First-principles data

Crystal  Space group  measured  Theory  Result
trigonal F6HgScTl  P312, trigonal  -  r2SCAN  energy above hull 62 meV/atom; cohesive energy 4.13 eV/atom; density 5.55 g/cm³; formation energy with spin-orbit coupling -2.787 eV/atom
rhombohedral As2BeCs2Rb2  R-3m, rhombohedral  -  r²SCAN+rVV10  energy above hull 2 meV/atom; cohesive energy 2.44 eV/atom; density 3.53 g/cm³
triclinic C16H11NO3  P-1, triclinic  -  r²SCAN+rVV10  energy above hull 216 meV/atom; cohesive energy 5.40 eV/atom; density 1.52 g/cm³
C7H12Li2O11S  P-1  -  r²SCAN+rVV10  energy above hull 97 meV/atom; cohesive energy 4.62 eV/atom; density 1.83 g/cm³
orthorhombic Cs2KSb2Sc  Ibam, orthorhombic  -  r²SCAN+rVV10  energy above hull 0.0 meV/atom; cohesive energy 2.87 eV/atom; density 3.89 g/cm³; formation energy with spin-orbit coupling -0.822 eV/atom
trigonal LaNiNpO6  P-31c, trigonal  -  r²SCAN+U  energy above hull 31 meV/atom; density 6.84 g/cm³; formation energy with spin-orbit coupling -2.800 eV/atom
triclinic BrCl6RuTl  P1, triclinic  -  r²SCAN+rVV10  energy above hull 84 meV/atom; cohesive energy 2.77 eV/atom; density 3.79 g/cm³; formation energy with spin-orbit coupling -0.702 eV/atom
monoclinic I4Na2O15U  C2, monoclinic  -  r2SCAN  energy above hull 114 meV/atom; cohesive energy 3.52 eV/atom; density 4.74 g/cm³; formation energy with spin-orbit coupling -1.003 eV/atom
monoclinic F5KLiRh  C2/c, monoclinic  -  r2SCAN  energy above hull 22 meV/atom; cohesive energy 4.04 eV/atom; density 3.62 g/cm³
orthorhombic AgRb2Se4Ta  Fddd, orthorhombic  -  r²SCAN+rVV10  energy above hull 0.0 meV/atom; cohesive energy 4.08 eV/atom; density 5.08 g/cm³; formation energy with spin-orbit coupling -1.080 eV/atom
MgV4S8  R-3m  -  r2SCAN  energy above hull 57 meV/atom; cohesive energy 4.55 eV/atom; density 3.35 g/cm³
monoclinic AgKTe3Ti  P21/m, monoclinic  -  r²SCAN+rVV10  energy above hull 7 meV/atom; cohesive energy 3.55 eV/atom; density 5.55 g/cm³; formation energy with spin-orbit coupling -0.790 eV/atom
orthorhombic Ca3O4Zn  Pmn21, orthorhombic  -  r2SCAN  energy above hull 122 meV/atom; cohesive energy 5.09 eV/atom; density 3.43 g/cm³
Rb3Y3TiS8  R-3m  -  r²SCAN+rVV10  energy above hull 34 meV/atom; cohesive energy 5.02 eV/atom; density 3.35 g/cm³
triclinic Ag2Cl8MoTl  P-1, triclinic  -  r²SCAN+U+rVV10  energy above hull 18 meV/atom; density 4.49 g/cm³; formation energy with spin-orbit coupling -0.907 eV/atom
rhombohedral MgSe  R-3m, rhombohedral  MgSe (phase not stated): cohesive energy 662 kJ/mol (heats of formation); MgSe (rock salt, Fm-3m): density 4.21 g/cm³  r²SCAN+rVV10  energy above hull 146 meV/atom; cohesive energy 3.59 eV/atom; density 2.95 g/cm³
orthorhombic O4PdSr2  Pbam, orthorhombic  -  r2SCAN  energy above hull 80 meV/atom; cohesive energy 4.71 eV/atom; density 5.78 g/cm³
monoclinic Ca2Hf3S8  C2/m, monoclinic  -  r2SCAN  energy above hull 21 meV/atom; cohesive energy 5.60 eV/atom; density 4.63 g/cm³; formation energy with spin-orbit coupling -1.987 eV/atom
Rb3CeSc3Se8  R-3m  -  r²SCAN+rVV10  energy above hull 16 meV/atom; cohesive energy 4.60 eV/atom; density 4.38 g/cm³
trigonal PbRb2Sb2Sn  P3m1, trigonal  -  r²SCAN+rVV10  energy above hull 5 meV/atom; cohesive energy 2.72 eV/atom; density 5.27 g/cm³; formation energy with spin-orbit coupling -0.416 eV/atom
RaMn3(PO4)3  Imma  -  r²SCAN+U  energy above hull 0.0 meV/atom; density 4.50 g/cm³; formation energy with spin-orbit coupling -2.593 eV/atom
triclinic BOS  P1, triclinic  -  r²SCAN+rVV10  energy above hull 87 meV/atom; cohesive energy 5.57 eV/atom; density 2.22 g/cm³
triclinic AuF5Na  P-1, triclinic  -  r2SCAN  energy above hull 23 meV/atom; cohesive energy 3.00 eV/atom; density 5.23 g/cm³; formation energy with spin-orbit coupling -1.756 eV/atom
orthorhombic BClMg2N2  Pbca, orthorhombic  BClMg2N2 (orthorhombic): density 2.385 g/cm³ (powder, X-ray density)  r2SCAN  energy above hull 3 meV/atom; cohesive energy 4.80 eV/atom; density 2.39 g/cm³